Simulation summary

Crystal & Space group & Case & Method & Remark & Result & expt. \\
\hline
Ni$_{2}$Y$_{2}$Se & No. 166 & (10$\bar{1}$1) face, d$_{slab}$ = 13.4 Å & PBEsol+DMFT & - & Sommerfeld parameter γ 9.685 mJ/(mol K²) & - \\
BaP8 & P-1 & - & r²SCAN & - & phonon entropy S$_{ph}$(50 K) 22.5 J/(mol K); phonon entropy S$_{ph}$(100 K) 71.1 J/(mol K); phonon entropy S$_{ph}$(200 K) 162.0 J/(mol K); phonon entropy S$_{ph}$(298 K) 234.0 J/(mol K); phonon entropy S$_{ph}$(600 K) 377.1 J/(mol K); phonon entropy S$_{ph}$(1000 K) 488.7 J/(mol K) & - \\
GaNi$_{4}$Pt$_{4}$ & - & (100)-oriented film, ~8 Å thick, indexed on the ordered crystal's axes & PBEsol+DMFT & - & Sommerfeld parameter γ 80.190 mJ/(mol K²) & - \\
AlAgP$_{2}$S$_{6}$ & No. 5 & - & r2SCAN+rVV10 & - & phonon entropy S$_{ph}$(50 K) 33 J/(mol K); phonon entropy S$_{ph}$(100 K) 87 J/(mol K); phonon entropy S$_{ph}$(200 K) 190 J/(mol K); phonon entropy S$_{ph}$(298 K) 269 J/(mol K); phonon entropy S$_{ph}$(600 K) 428 J/(mol K); phonon entropy S$_{ph}$(1000 K) 552 J/(mol K) & - \\
BiSrSb & No. 11 & - & r2SCAN+rVV10 & - & E above hull 24 meV atom⁻¹; cohesive energy per atom 3.19 eV per atom; density of states at the Fermi energy 0.14 per eV per atom; γ$_{band}$ 1.02 mJ/(mol K²); crystallographic density D$_{x}$ 7.03 g/cm^3; DFT+SOC formation energy -0.752 eV per atom & - \\
amorphous Zn76Ga24 oxide & - & - & r2SCAN+rVV10 & a learned potential made the glass & vibrational entropy at 300 K 2.73 k_B per atom; zero-point energy per atom 61.0 meV atom⁻¹ & - \\
Mn$_{2}$Rb$_{3}$Br$_{2}$Cl$_{5}$ & No. 139 & - & r2SCAN+U+rVV10 & - & C$_{V}$ at 50 K 148 J/(mol K); C$_{V}$ at 100 K 233 J/(mol K); C$_{V}$ at 200 K 278 J/(mol K); C$_{V}$ at 298 K 289 J/(mol K); C$_{V}$ at 600 K 296 J/(mol K); C$_{V}$ at 1000 K 299 J/(mol K) & - \\
non-crystalline SiO$_{2}$–CaO–TiO$_{2}$–B$_{2}$O$_{3}$ (61.4 mol% SiO$_{2}$, 16.9 mol% CaO, 15.9 mol% TiO$_{2}$, 5.8 mol% B$_{2}$O$_{3}$) & - & - & r2SCAN+rVV10 & a learned potential made the glass; the cells have voids & vibrational entropy at 300 K 1.89 k_B per atom; zero-point energy per atom 96.8 meV atom⁻¹ & - \\
In$_{2}$CuAgS$_{4}$ & No. 121 & - & r²SCAN & - & phonon entropy S$_{ph}$(50 K) 48.0 J/(mol K); phonon entropy S$_{ph}$(100 K) 112.0 J/(mol K); phonon entropy S$_{ph}$(200 K) 212.0 J/(mol K); phonon entropy S$_{ph}$(298 K) 283.2 J/(mol K); phonon entropy S$_{ph}$(600 K) 416.8 J/(mol K); phonon entropy S$_{ph}$(1000 K) 516.8 J/(mol K) & - \\
Ag$_{2}$LiCl$_{6}$ & No. 14 & - & r2SCAN+rVV10 & - & E above hull 46 meV atom⁻¹; cohesive energy per atom 2.59 eV per atom; density of states at the Fermi energy 0.49 per eV per atom; γ$_{band}$ 10.35 mJ/(mol K²); crystallographic density D$_{x}$ 3.59 g/cm^3 & - \\
In$_{9}$Pd$_{4}$Ca$_{11}$ & No. 65 & - & r²SCAN & - & E above hull 26 meV atom⁻¹; cohesive energy per atom 3.17 eV per atom; density of states at the Fermi energy 0.57 per eV per atom; γ$_{band}$ 32.2 mJ/(mol K²); crystallographic density D$_{x}$ 5.10 g/cm^3 & - \\
CdIn2SnAs4 & I-42m & - & r2SCAN+rVV10 & - & E above hull 1 meV atom⁻¹; cohesive energy per atom 3.06 eV per atom; density of states at the Fermi energy 0.001 per eV per atom; γ$_{band}$ 0.016 mJ/(mol K²); crystallographic density D$_{x}$ 5.63 g/cm^3; DFT+SOC formation energy -0.270 eV per atom & - \\
PbRuO3 & Pnma & at 8 GPa & PBEsol+DMFT & - & Sommerfeld parameter γ 18.625 mJ/(mol K²) & - \\
TiWTa$_{4}$ & No. 123 & - & PBEsol+DMFT & - & Sommerfeld parameter γ 23.190 mJ/(mol K²) & - \\
SmNi2Si2 & I4/mmm, tetragonal & - & r2SCAN, harmonic & - & upper-to-lower edge frequency ratio of the lowest phonon band gap (r2SCAN, 1 if no gap) 1.46; ZPVE (r²SCAN) 40.5 meV atom⁻¹; r2SCAN vibrational entropy at 298 K 140.5 J/(mol K) & - \\
CoCu4 & P42/m & - & PBEsol+DMFT & - & Sommerfeld parameter γ 36.035 mJ/(mol K²) & - \\
La2RhAuZn & P21/m & - & r²SCAN & - & E above hull 46 meV atom⁻¹; cohesive energy per atom 4.38 eV per atom; density of states at the Fermi energy 0.59 per eV per atom; γ$_{band}$ 6.95 mJ/(mol K²); crystallographic density D$_{x}$ 8.89 g/cm^3; DFT+SOC formation energy -0.745 eV per atom & - \\
Ga$_{2}$Ag$_{5}$Mg$_{4}$ & No. 12 & - & r²SCAN & - & E above hull 46 meV atom⁻¹; cohesive energy per atom 2.56 eV per atom; density of states at the Fermi energy 0.25 per eV per atom; γ$_{band}$ 6.5 mJ/(mol K²); crystallographic density D$_{x}$ 6.57 g/cm^3 & - \\
Al$_{5}$Rh$_{6}$Cr & No. 71 & - & r²SCAN & - & E above hull 0.0 meV atom⁻¹; cohesive energy per atom 5.51 eV per atom; density of states at the Fermi energy 0.33 per eV per atom; γ$_{band}$ 9.4 mJ/(mol K²); crystallographic density D$_{x}$ 8.35 g/cm^3 & - \\
BaSrRhP & Amm2 & - & r2SCAN+rVV10 & - & E above hull 35 meV atom⁻¹; cohesive energy per atom 4.25 eV per atom; density of states at the Fermi energy 0.13 per eV per atom; γ$_{band}$ 1.24 mJ/(mol K²); crystallographic density D$_{x}$ 5.62 g/cm^3 & - \\
ThSi2-type YSi2 & I41/amd & - & r2SCAN, harmonic, at constant volume & - & C$_{v}$ (r2SCAN, harmonic, T = 298 K) 67.2 J/(mol K) & - \\
LiEu2(CN2)I3 & Fd-3m & - & r²SCAN & - & phonon entropy S$_{ph}$(50 K) 63.9 J/(mol K); phonon entropy S$_{ph}$(100 K) 144.9 J/(mol K); phonon entropy S$_{ph}$(200 K) 255.6 J/(mol K); phonon entropy S$_{ph}$(298 K) 329.4 J/(mol K); phonon entropy S$_{ph}$(600 K) 469.8 J/(mol K); phonon entropy S$_{ph}$(1000 K) 578.7 J/(mol K) & - \\
Fe2HfSn & Fm-3m & - & r²SCAN & - & E above hull 111 meV atom⁻¹; cohesive energy per atom 4.83 eV per atom; density of states at the Fermi energy 0.56 per eV per atom; γ$_{band}$ 5.28 mJ/(mol K²); crystallographic density D$_{x}$ 10.86 g/cm^3; DFT+SOC formation energy -0.091 eV per atom & - \\
FeLuSi & No. 62 & - & PBEsol+DMFT & - & Sommerfeld parameter γ 12.672 mJ/(mol K²) & - \\
BiYLa & No. 129 & - & r2SCAN+rVV10 & - & E above hull 3 meV atom⁻¹; cohesive energy per atom 4.57 eV per atom; density of states at the Fermi energy 0.74 per eV per atom; γ$_{band}$ 5.22 mJ/(mol K²); crystallographic density D$_{x}$ 7.47 g/cm^3; DFT+SOC formation energy -0.845 eV per atom & - \\
hexagonal Nb$_{5}$Ge$_{3}$ & - & - & r²SCAN & - & E above hull 78 meV atom⁻¹; cohesive energy per atom 5.95 eV per atom; density of states at the Fermi energy 0.54 per eV per atom; γ$_{band}$ 10.16 mJ/(mol K²); crystallographic density D$_{x}$ 8.37 g/cm^3 & Nb5Ge3 (W5Si3 type, I4/mcm): density 8.55 g/cm³ (X-ray density) \\
GaRhCa & No. 129 & - & r²SCAN & - & E above hull 0.0 meV atom⁻¹; cohesive energy per atom 4.22 eV per atom; density of states at the Fermi energy 0.25 per eV per atom; γ$_{band}$ 1.74 mJ/(mol K²); crystallographic density D$_{x}$ 5.60 g/cm^3 & - \\
TaMo2B2 & P4/mbm & +0.8% biaxial strain in the (001) plane & PBEsol+DMFT & - & Sommerfeld parameter γ 6.915 mJ/(mol K²) & - \\
MnZn$_{2}$AgS$_{4}$ & No. 121 & - & r²SCAN & - & E above hull 65 meV atom⁻¹; cohesive energy per atom 3.35 eV per atom; density of states at the Fermi energy 0.36 per eV per atom; γ$_{band}$ 6.80 mJ/(mol K²); crystallographic density D$_{x}$ 4.26 g/cm^3 & - \\
SnCr$_{5}$Se$_{8}$ & No. 8 & - & r²SCAN & - & phonon entropy S$_{ph}$(50 K) 63 J/(mol K); phonon entropy S$_{ph}$(100 K) 178 J/(mol K); phonon entropy S$_{ph}$(200 K) 367 J/(mol K); phonon entropy S$_{ph}$(298 K) 494 J/(mol K); phonon entropy S$_{ph}$(600 K) 731 J/(mol K); phonon entropy S$_{ph}$(1000 K) 909 J/(mol K) & - \\
Rh$_{5}$Ti$_{2}$Ge & No. 55 & - & r²SCAN & - & E above hull 0.0 meV atom⁻¹; cohesive energy per atom 5.90 eV per atom; density of states at the Fermi energy 0.42 per eV per atom; γ$_{band}$ 8.00 mJ/(mol K²); crystallographic density D$_{x}$ 10.15 g/cm^3 & - \\
AuIr$_{2}$RuLa$_{6}$ & No. 146 & - & r²SCAN & - & E above hull 67 meV atom⁻¹; cohesive energy per atom 5.36 eV per atom; density of states at the Fermi energy 0.66 per eV per atom; γ$_{band}$ 15.7 mJ/(mol K²); crystallographic density D$_{x}$ 8.15 g/cm^3; DFT+SOC formation energy -0.584 eV per atom & - \\